1. ZnTi4N2 [Cmcm]: r²SCAN interband contribution to ε2 at 3 eV 14, interband contribution to ε2 at 5 eV 7.6
2. Zn14AuAg [Amm2]: r²SCAN interband contribution to ε2 at 0.5 eV 107, interband contribution to ε2 at 0.75 eV 43, interband contribution to ε2 at 1 eV 50, interband contribution to ε2 at 1.25 eV 69, interband contribution to ε2 at 1.5 eV 60, interband contribution to ε2 at 2 eV 33
3. In3Pd2Mg4 [C2/m]: r²SCAN interband contribution to ε2 at 3 eV 11, interband contribution to ε2 at 5 eV 3.7
4. Sc2Ni2Ag [P4/mbm]: r²SCAN interband contribution to ε2 at 0.5 eV 73, interband contribution to ε2 at 0.75 eV 48, interband contribution to ε2 at 1 eV 39, interband contribution to ε2 at 1.25 eV 29, interband contribution to ε2 at 1.5 eV 20, interband contribution to ε2 at 2 eV 16
5. Zn2AuPt [Cmmm]: r²SCAN interband contribution to ε2 at 3 eV 11, interband contribution to ε2 at 5 eV 7.0
6. HgIn [R-3m]: r²SCAN interband contribution to ε2 at 3 eV 6.8, interband contribution to ε2 at 5 eV 1.8
7. Al16Pd7Hf6 [Fm-3m]: r²SCAN interband contribution to ε2 at 0.5 eV 60, interband contribution to ε2 at 0.75 eV 26, interband contribution to ε2 at 1 eV 22, interband contribution to ε2 at 1.25 eV 18, interband contribution to ε2 at 1.5 eV 24, interband contribution to ε2 at 2 eV 21
8. Sr2PtGaN [P21/m]: r²SCAN interband contribution to ε2 at 0.5 eV 52, interband contribution to ε2 at 0.75 eV 27, interband contribution to ε2 at 1 eV 12, interband contribution to ε2 at 1.25 eV 6.7, interband contribution to ε2 at 1.5 eV 3.6, interband contribution to ε2 at 2 eV 1.8
9. Ru4DyB4 [I41/acd]: r²SCAN interband contribution to ε2 at 3 eV 18, interband contribution to ε2 at 5 eV 8.8
10. Ga6ZrY [P4/mmm]: r²SCAN interband contribution to ε2 at 0.5 eV 131, interband contribution to ε2 at 0.75 eV 47, interband contribution to ε2 at 1 eV 27, interband contribution to ε2 at 1.25 eV 18, interband contribution to ε2 at 1.5 eV 20, interband contribution to ε2 at 2 eV 30
11. Ga2Ru3Mn [Cmmm]: r²SCAN interband contribution to ε2 at 0.5 eV 63, interband contribution to ε2 at 0.75 eV 63, interband contribution to ε2 at 1 eV 58, interband contribution to ε2 at 1.25 eV 28, interband contribution to ε2 at 1.5 eV 19, interband contribution to ε2 at 2 eV 15
12. Al2AuNi3 [P4/mmm]: r²SCAN interband contribution to ε2 at 3 eV 7.5, interband contribution to ε2 at 5 eV 7.7
13. Sn4As3Se [Cmmm]: r2SCAN+rVV10 interband contribution to ε2 at 3 eV 18, interband contribution to ε2 at 5 eV 3.0
14. Sn4InS5 [I4/m]: r²SCAN interband contribution to ε2 at 0.5 eV 0.71, interband contribution to ε2 at 0.75 eV 5.9, interband contribution to ε2 at 1 eV 22, interband contribution to ε2 at 1.25 eV 21, interband contribution to ε2 at 1.5 eV 19, interband contribution to ε2 at 2 eV 20
15. Zr5PdSb3 [P63/mcm]: r²SCAN interband contribution to ε2 at 3 eV 12, interband contribution to ε2 at 5 eV 14
16. Ga2InCdSr [I-4m2]: r²SCAN interband contribution to ε2 at 0.5 eV 24, interband contribution to ε2 at 0.75 eV 20, interband contribution to ε2 at 1 eV 24, interband contribution to ε2 at 1.25 eV 25, interband contribution to ε2 at 1.5 eV 22, interband contribution to ε2 at 2 eV 27
17. PdMgBa [P4/nmm]: r²SCAN interband contribution to ε2 at 3 eV 7.4, interband contribution to ε2 at 5 eV 2.0
18. La4GePS2 [P2/m]: r2SCAN+rVV10 interband contribution to ε2 at 3 eV 7.3, interband contribution to ε2 at 5 eV 6.8
19. InNiNd [P-62m]: r²SCAN interband contribution to ε2 at 3 eV 13, interband contribution to ε2 at 5 eV 6.0
20. SnIn7Sr2 [P-4m2]: r²SCAN interband contribution to ε2 at 0.5 eV 34, interband contribution to ε2 at 0.75 eV 31, interband contribution to ε2 at 1 eV 25, interband contribution to ε2 at 1.25 eV 23, interband contribution to ε2 at 1.5 eV 28, interband contribution to ε2 at 2 eV 25
21. InRh5Mg2B2 [P4/mbm]: r²SCAN interband contribution to ε2 at 0.5 eV 60, interband contribution to ε2 at 0.75 eV 47, interband contribution to ε2 at 1 eV 24, interband contribution to ε2 at 1.25 eV 18, interband contribution to ε2 at 1.5 eV 15, interband contribution to ε2 at 2 eV 17
22. Zn4PdNi3 [R-3m]: r²SCAN interband contribution to ε2 at 3 eV 8.3, interband contribution to ε2 at 5 eV 6.8
23. diiron silicide [P4/mmm]: r²SCAN interband contribution to ε2 at 3 eV 18, interband contribution to ε2 at 5 eV 6.6
24. Ga5PtRu4 [P4/mmm]: r²SCAN interband contribution to ε2 at 3 eV 12, interband contribution to ε2 at 5 eV 6.3
25. In2Sr4Ba [R-3m]: r²SCAN interband contribution to ε2 at 0.5 eV 43, interband contribution to ε2 at 0.75 eV 25, interband contribution to ε2 at 1 eV 22, interband contribution to ε2 at 1.25 eV 21, interband contribution to ε2 at 1.5 eV 18, interband contribution to ε2 at 2 eV 14
26. Zn8Au2Pd [Imm2]: r²SCAN interband contribution to ε2 at 0.5 eV 170, interband contribution to ε2 at 0.75 eV 68, interband contribution to ε2 at 1 eV 35, interband contribution to ε2 at 1.25 eV 24, interband contribution to ε2 at 1.5 eV 22, interband contribution to ε2 at 2 eV 22
27. In2ZrMg [I4/mmm]: r²SCAN interband contribution to ε2 at 3 eV 18, interband contribution to ε2 at 5 eV 12
28. RhTi2Ge2 [C2/m]: r²SCAN interband contribution to ε2 at 0.5 eV 50, interband contribution to ε2 at 0.75 eV 35, interband contribution to ε2 at 1 eV 35, interband contribution to ε2 at 1.25 eV 31, interband contribution to ε2 at 1.5 eV 27, interband contribution to ε2 at 2 eV 21
29. Zn2ZrGe2 [Cmcm]: r²SCAN interband contribution to ε2 at 0.5 eV 46, interband contribution to ε2 at 0.75 eV 38, interband contribution to ε2 at 1 eV 47, interband contribution to ε2 at 1.25 eV 44, interband contribution to ε2 at 1.5 eV 37, interband contribution to ε2 at 2 eV 33
30. Y6As5Te [C2/m]: r2SCAN+rVV10 interband contribution to ε2 at 0.5 eV 0.59, interband contribution to ε2 at 0.75 eV 0.16, interband contribution to ε2 at 1 eV 0.07, interband contribution to ε2 at 1.25 eV 0.05, interband contribution to ε2 at 1.5 eV 1.7, interband contribution to ε2 at 2 eV 7.2
31. Y4Ir2In5 [P2/m]: r²SCAN interband contribution to ε2 at 0.5 eV 94, interband contribution to ε2 at 0.75 eV 57, interband contribution to ε2 at 1 eV 40, interband contribution to ε2 at 1.25 eV 29, interband contribution to ε2 at 1.5 eV 22, interband contribution to ε2 at 2 eV 15
32. beta1-ZnNi: r²SCAN interband contribution to ε2 at 3 eV 6.4, interband contribution to ε2 at 5 eV 6.4